DFT results

Formula  Symmetry  Case  Method  4ph scattering rate Γ_4ph normalised by the total rate for heat-carrying modes at room temperature (BTE with r2SCAN force constants) [%]  Phonon mean free path at 50% cumulative lattice thermal conductivity at room temperature (BTE, r2SCAN) [nm]
TiTaOs4AlSi  P4/mmm  temperature: 300  r²SCAN  4.2  44.1
Cu9Be5AuSi5S20  I-4  temperature: 300  r²SCAN  11.2  16.0